First-principles data

Calculations on ZrNb [Fd-3m] with r2SCAN meta-GGA yield a unit-cell volume (16 atoms) of 322.1 Å³.
Calculations on tetragonal SnFr2Cl4 [I4/mmm] with HISS yield a unit-cell volume (14 atoms) of 547.8 Å³.
With r2SCAN meta-GGA, we obtain for orthorhombic Cd5SSe4 [Immm] a unit-cell volume (20 atoms) of 449.9 Å³.
Calculations on Nb5C2N3 [R-3m] with DFT (PBE) yield a unit-cell volume (hexagonal axes, Z = 3) of 329.6 Å³.
With r2SCAN meta-GGA, we obtain for monoclinic PdNi2Co3 [C2/m] a unit-cell volume (24 atoms) of 275.0 Å³.
With r2SCAN meta-GGA, we obtain for cubic HfSrTlSbO6 [F-43m] a unit-cell volume (40 atoms) of 539.2 Å³.
Calculations on B1 magnesium sulphide with DFT (PBE) yield a unit-cell volume (8 atoms) of 146.6 Å³.
Calculations on orthorhombic PtZrSi2 [Pmn2_1] with DFT (PBEsol) yield a unit-cell volume of 123.4 Å³, a number of formula units Z of 2 and a volume per atom of 15.43 Å³.
With r2SCAN meta-GGA, we obtain for hexagonal ZrHfC2 [P6_3/mmc] a unit-cell volume of 102.0 Å³ and a number of formula units Z of 2.
Calculations on zinc-blende boron monophosphide [F-43m] with SevenNet-l3i5+D3(BJ) (machine-learned potential) yield a unit-cell volume of 90.93 Å³ and a number of atoms in the cell of 8.
With r²SCAN+SOC, we obtain for tetragonal Nb4CN [I-4m2] a unit-cell volume of 168.4 Å³ and a number of atoms in the cell of 12.
With r²SCAN+U, we obtain for tetragonal manganese orthostannate [P4_322] a unit-cell volume (Z = 4) of 352.2 Å³.
With vdW-DF-cx, we obtain for monoclinic O2BrF [Cc] a unit-cell volume of 234.3 Å³ and a number of atoms in the cell of 16.
With r2SCAN meta-GGA, we obtain for triclinic Ti2GeO2 [P1] a unit-cell volume of 912.0 Å³ and a number of atoms in the cell of 75.
Calculations on hexagonal Co3VTa2 [P6_3/mmc] with r2SCAN meta-GGA yield a unit-cell volume of 155.4 Å³ and a number of formula units Z of 2.
Calculations on monoclinic NiCo3Mn [Cm] with MEAM (force field) yield a unit-cell volume (Z = 2) of 111.8 Å³ and a volume per atom of 11.18 Å³.
Calculations on tetragonal PbAg2SiTe4 [I-42m] with HSE06 hybrid DFT yield a unit-cell volume of 542.6 Å³ and a number of atoms in the cell of 16.
With rev-vdW-DF2, we obtain for (Br2)(NH3)2 [R-3m] a unit-cell volume (hexagonal axes) of 374.4 Å³, a number of formula units Z of 3 and a volume per atom of 12.48 Å³.
With MACE-MPA-0 (machine-learned potential), we obtain for monoclinic BiCaO3 [P2_1/c] a unit-cell volume of 297.0 Å³ and a number of formula units Z of 4.
With DFT (PBEsol), we obtain for rock-salt lithium hydride a unit-cell volume (Z = 4) of 63.05 Å³.
Calculations on HfGeSi2O8 [C2] with DFT (PBE) yield a unit-cell volume of 434.2 Å³, a number of atoms in the cell of 24 and a volume per atom of 18.09 Å³.
Calculations on orthorhombic AgTmCa2Te4 [Cmmm] with HSEsol yield a unit-cell volume (16 atoms) of 472.3 Å³.
With r2SCAN meta-GGA, we obtain for orthorhombic TaCdF7 [Cmcm] a unit-cell volume (Z = 4) of 607.7 Å³.
Calculations on monoclinic PtCOI2 [C2/c] with r²SCAN+D4 yield a unit-cell volume (40 atoms) of 1165 Å³.
With r²SCAN+rVV10, we obtain for Ge4Se3S [P-1] a unit-cell volume of 368.5 Å³, a number of formula units Z of 2 and a volume per atom of 23.03 Å³.
Calculations on trigonal SbGa3N2As2 [P3m1] with LAK (remark: doubtful: this method may have relaxed the cell to another structure than the given one) yield a unit-cell volume of 150.5 Å³, a number of formula units Z of 1 and a volume per atom of 18.81 Å³.
Calculations on tetragonal MgHgS2 [P4/mmm] with DFT (PBEsol) yield a unit-cell volume (4 atoms) of 76.74 Å³.
Calculations on Cu2Sb-type manganese aluminum germanide [P4/nmm] with r2SCAN meta-GGA yield a unit-cell volume (6 atoms) of 89.00 Å³ and a volume per atom of 14.83 Å³.
Calculations on trigonal Pb3SiGe4 [P3m1] with DFT (PBE) yield a unit-cell volume (Z = 1) of 229.1 Å³ and a volume per atom of 28.64 Å³.
With MACE-MPA-0 (machine-learned potential), we obtain for orthorhombic Pt2B [Pnnm] a unit-cell volume of 80.42 Å³, a number of formula units Z of 2 and a volume per atom of 13.40 Å³.
With CHGNet 0.3.0 (machine-learned potential), we obtain for orthorhombic sodium niobium oxide [Pna2_1] a unit-cell volume of 251.0 Å³ and a number of formula units Z of 4.
With DFT (PBEsol), we obtain for monoclinic Cd4SeTe3 [C2/m] a unit-cell volume (16 atoms) of 410.6 Å³.